DFT results

1. Mg2RhAu4 (I4/mmm): PET-OMat-S (machine-learned potential) softest optical mode frequency at q = 0 (negative if unstable) 43.74 1/cm
2. Lu2CrO6 (I-42m), lattice fixed to that of Lu2MoO6: r2SCAN softest optical mode frequency at q = 0 (negative if unstable) 75.72 1/cm
3. Pd3Si2 (R-3m): HSE06 softest optical mode frequency at q = 0 (negative if unstable) 59.31 1/cm
4. TiFeCoGa (F-43m): r2SCAN softest optical mode frequency at q = 0 (negative if unstable) 246.5 1/cm
5. CsScS2 (P6_3/mmc), uniaxial strain ε = -1.5% along [1-100]: HSE06 softest optical mode frequency at q = 0 (negative if unstable) 47.59 1/cm
6. BaSrGa2Si2 (P4mm): PBEsol softest optical mode frequency at q = 0 (negative if unstable) 52.93 1/cm, phonon contribution to the basal-plane electrical resistivity at 300 K 30.86 uOhm cm, phonon-induced electrical resistivity in the c direction at 300 K 274.6 uOhm cm, dimensionless electron–phonon coupling λ_el-ph 0.783, mean free path of electrons at 300 K 3.980 nm
7. Cd3Zn2Se3STe (Cm), +2% uniaxial strain along [010]: PBEsol softest optical mode frequency at q = 0 (negative if unstable) 32.55 1/cm
8. SrPtWO6 (P312): r2SCAN softest optical mode frequency at q = 0 (negative if unstable) 95.31 1/cm, average ε_∞ 4.792, isotropically averaged refractive index n(λ → ∞) 2.189, birefringence Δn (n_e − n_o) -0.568
9. K2AgSbO4 (I-4), +1% biaxial strain parallel to (001): PBEsol softest optical mode frequency at q = 0 (negative if unstable) -40.78 1/cm
10. Ni4AlGe3 (Im-3m): r2SCAN softest optical mode frequency at q = 0 (negative if unstable) 19.66 1/cm
11. Ti2Pt (I4/mmm): LDA softest optical mode frequency at q = 0 (negative if unstable) 150.9 1/cm
12. BaAg2SnS4 (I222), -1.2% uniaxial strain along [010]: HSE06 softest optical mode frequency at q = 0 (negative if unstable) 41.09 1/cm
13. ferroelectric LN, +1% biaxial strain parallel to (11-20): r2SCAN softest optical mode frequency at q = 0 (negative if unstable) 153.0 1/cm
14. VN2S6 (R3), +1.5% biaxial strain parallel to (0001): r2SCAN+D3(BJ) softest optical mode frequency at q = 0 (negative if unstable) 123.7 1/cm
15. Ag3SO4F (P-43m), at 8 GPa: PET-MAD-S 1.6 (machine-learned potential) softest optical mode frequency at q = 0 (negative if unstable) -43.21 1/cm
16. LuZnGa2 (P4/mmm): SevenNet-0 (machine-learned potential) softest optical mode frequency at q = 0 (negative if unstable) 45.31 1/cm
17. InGa5Bi6 (P3m1): BEEF-vdW softest optical mode frequency at q = 0 (negative if unstable) 17.30 1/cm
18. SnFe3Ge2 (P6/mmm), -1.5% uniaxial strain along [11-20], other dimensions held: r2SCAN softest optical mode frequency at q = 0 (negative if unstable) 67.29 1/cm
19. Cr3Fe7Ni2Pd2 (P4mm): SevenNet-0 (machine-learned potential) softest optical mode frequency at q = 0 (negative if unstable) 41.07 1/cm
20. K2AgIrCl6 (P-3m1), +1% [1-100] uniaxial strain, lateral dimensions fixed: HSE06 softest optical mode frequency at q = 0 (negative if unstable) -38.86 1/cm
21. SnGeSi (C2/m), -0.8% biaxial strain parallel to (100): PBEsol softest optical mode frequency at q = 0 (negative if unstable) 51.34 1/cm
22. moly disilicide (Cmcm): HSE06 softest optical mode frequency at q = 0 (negative if unstable) 156.0 1/cm
23. In2Pb (C2/m): PBEsol softest optical mode frequency at q = 0 (negative if unstable) 40.08 1/cm
24. CrMo2Ru6Si3 (Immm): SevenNet-0 (machine-learned potential) softest optical mode frequency at q = 0 (negative if unstable) 20.31 1/cm
25. ordered Sn0.375Si0.125Ge0.5 (Amm2): PBEsol softest optical mode frequency at q = 0 (negative if unstable) 38.52 1/cm
26. Zr2CuH2 (I4/mmm), lattice fixed to that of Zr2PdH2: r2SCAN softest optical mode frequency at q = 0 (negative if unstable) 125.5 1/cm
27. SrPbFeTaO6 (F-43m): PBEsol (remark: not the ground state) softest optical mode frequency at q = 0 (negative if unstable) -131.6 1/cm
28. MoGeO2 (R-3m), uniaxial strain ε = -3% along [11-20]: r2SCAN softest optical mode frequency at q = 0 (negative if unstable) 80.42 1/cm
29. SrMgAg2In2 (P-3m1): HSE06 softest optical mode frequency at q = 0 (negative if unstable) 47.11 1/cm
30. AgCu2AsSe4 (P-42m): r2SCAN (remark: doubtful: it relaxed to a cell whose proportions differ from the given one's by over 8%) softest optical mode frequency at q = 0 (negative if unstable) -58.93 1/cm
31. V2TaIr (P4_2/mmc): PET-MAD-S 1.6 (machine-learned potential) softest optical mode frequency at q = 0 (negative if unstable) 107.1 1/cm
32. Sr2AuCuAs2 (P-6m2): PBEsol softest optical mode frequency at q = 0 (negative if unstable) 51.69 1/cm